Simulation summary

1. Rh₂HgSe₄ (Fd-3m, cubic), point defect Br_Se: r2SCAN with HSE06 band edges (remark: further charges may be stable) ε(+/0) − Ev 0.94 eV, Ec − ε(+/0) 0.01 eV
2. In₃AsSe₃ (Cm, monoclinic), point defect I_Se, 2a (0.18, 0, 0.09): r2SCAN+rVV10 with HSE06 band edges ε(+/0) − Ev 0.89 eV, Ec − ε(+/0) 0.01 eV
3. trisodium trithioarsenite (Na₃AsS₃) (P2₁3, cubic), point defect Se_As: DFT-HSE06 ε(+/−) − Ev 1.66 eV, Ec − ε(+/−) 1.78 eV
4. iridium(III) fluoride (IrF₃) (R-3c, rhombohedral), point defect Hᵢ: r2SCAN with HSE06 band edges ε(+/−) − Ev 1.52 eV, Ec − ε(+/−) 1.70 eV
5. K2GeF6 (P-3m1), Sb on Ge's site: DFT-HSE06 ε(+/0) − Ev 5.70 eV, Ec − ε(+/0) 3.04 eV, ε(0/−) − Ev 6.04 eV, Ec − ε(0/−) 2.70 eV
6. ZnSn2O5 (Cmcm), O vacancy, site 8f at 0 0.05 0.11: DD-RSH-CAM (remark: further charges may be stable) ε(2+/+) − Ev 3.42 eV, Ec − ε(2+/+) 0.87 eV, ε(+/0) − Ev 3.45 eV, Ec − ε(+/0) 0.84 eV
7. Cd(CH₄N₂S)₂(SCN)₂·2H₂O (P-1, triclinic), point defect Gd_Cd: DD-RSH-CAM (remark: 4f levels left out) ε(+/−) − Ev 3.68 eV, Ec − ε(+/−) 2.78 eV
8. Cs₂Te₃ (Cmc2₁, orthorhombic), point defect As_Te, 4a (0, 0.28, 0.65): DFT-HSE06 ε(+/0) − Ev 0.08 eV, Ec − ε(+/0) 1.09 eV
9. ZnAlAsS (R3m), As vacancy: DD-RSH-CAM (remark: further charges may be stable) ε(3+/+) − Ev 0.52 eV, Ec − ε(3+/+) 2.12 eV, ε(+/−) − Ev 1.46 eV, Ec − ε(+/−) 1.18 eV
10. AlZnPSe (R3m, rhombohedral), point defect Fe_Zn: r2SCAN with HSE06 band edges (remark: further charges may be stable) ε(+/0) − Ev 0.74 eV, Ec − ε(+/0) 2.17 eV, ε(0/−) − Ev 2.24 eV, Ec − ε(0/−) 0.67 eV
11. ZnCdTe₂ (P-4m2, tetragonal), point defect Te_Zn: DFT-HSE06 (remark: further charges may be stable) ε(2+/+) − Ev 0.09 eV, Ec − ε(2+/+) 1.73 eV, ε(+/0) − Ev 0.39 eV, Ec − ε(+/0) 1.43 eV, ε(0/2−) − Ev 1.33 eV, Ec − ε(0/2−) 0.49 eV
12. Sc₂ZnO₄ (Fd-3m, cubic), point defect Sc_Zn: r2SCAN with HSE06 band edges (remark: further charges may be stable) ε(+/0) − Ev 4.85 eV, Ec − ε(+/0) 0.03 eV
13. In₃AgP₂Se₂ (P-4m2, tetragonal), point defect C_P: DD-RSH-CAM ε(0/−) − Ev 0.07 eV, Ec − ε(0/−) 1.09 eV
14. tetragonal germanium(IV) oxide, V_O–V_O center: PBE0 ε(2+/+) − Ev 3.35 eV, ε(+/0) − Ev 3.42 eV
15. Ni₃Cs₂S₄ (P6₃/mmc, hexagonal), point defect V_Ni: r2SCAN+rVV10 with HSE06 band edges (remark: further charges may be stable) ε(2+/0) − Ev 0.48 eV, Ec − ε(2+/0) 1.90 eV, ε(−/2−) − Ev 1.97 eV, Ec − ε(−/2−) 0.41 eV
16. Al2SiO5 (Pnnm), Mg on Al's site, site 4e at 0 0 0.24: r2SCAN with HSE06 band edges (remark: further charges may be stable) ε(0/−) − Ev 2.25 eV, Ec − ε(0/−) 4.57 eV